Simulation summary

Q: What does r2SCAN+rVV10 give for tetragonal Rb₂Pd₄U₆Se₁₇ (P4/mnc)?
A: The volume of the conventional unit cell is 1528 Å³ and the number of formula units Z is 2.

Q: What does r2SCAN+D4 give for monoclinic C₁₂N₂Br₂F₈ (P2₁/c)?
A: The volume of the unit cell (48 atoms) is 642.2 Å³.

Task: estimate the DFT-r2SCAN result for cubic perovskite CaFeO3 (Pm-3m).
Answer: cell volume (5 atoms) 52.60 Å³

Q: What does DFT-r2SCAN give for hexagonal CsLaO₂ (P6₃/mmc)?
A: The volume of the conventional unit cell is 169.2 Å³, the number of atoms in the cell is 8 and the volume per atom is 21.15 Å³.

Task: estimate the DFT-r2SCAN result for C15 TiCo₂.
Answer: cell volume 299.0 Å³ and number of atoms in the cell 24

Task: estimate the DFT-HSE06 result for rhombohedral TlHgF₃ (R3c).
Answer: unit-cell volume (hexagonal axes) 557.1 Å³, number of atoms in the cell 30 and volume per atom 18.57 Å³

Task: estimate the DFT-r2SCAN result for tetragonal Rb₂TiWN₄ (I4̄).
Answer: unit-cell volume (Z = 2) 297.8 Å³

Q: What does DFT-r2SCAN give for rhombohedral Pd₄As₃Se₅ (R3)?
A: The unit-cell volume (hexagonal axes) is 703.8 Å³, the number of formula units Z is 3 and the volume per atom is 19.55 Å³.

Q: What does r2SCAN+D3(BJ) give for trigonal NbTi₃Se₆Te₂ (P3m1)?
A: The unit cell volume (Z = 1) is 282.5 Å³ and the volume per atom is 23.55 Å³.

Q: What does DFT-r2SCAN give for Hf₂InC MAX phase?
A: The unit cell volume is 140.6 Å³ and the number of formula units Z is 2.

Q: What does B3LYP give for monoclinic Ba₂ZnSi₂O₇ (C2/c)?
A: The volume of the unit cell is 740.2 Å³ and the number of atoms in the cell is 48.

Q: What does DFT-r2SCAN give for Y3Ni2Al6 (Im-3m)?
A: The cell volume V (44 atoms) is 799.9 Å³.

Task: estimate the DFT-r2SCAN result for Cs2MoCl5 (P4/mmm) (remark: not the ground state).
Answer: unit cell volume (8 atoms) 279.1 Å³ and volume per atom 34.88 Å³

Q: What does DFT-r2SCAN give for VFe3Al2 (P-3m1)?
A: The unit cell volume (6 atoms) is 72.72 Å³.

Task: estimate the PET-OMat-S (machine-learned potential) result for Al7PAs6 (R3m).
Answer: volume of the conventional unit cell (hexagonal axes) 972.2 Å³ and number of atoms in the cell 42

Task: estimate the DFT-r2SCAN result for Eu2Ag2Al (Immm).
Answer: cell volume (10 atoms) 253.0 Å³ and volume per atom 25.30 Å³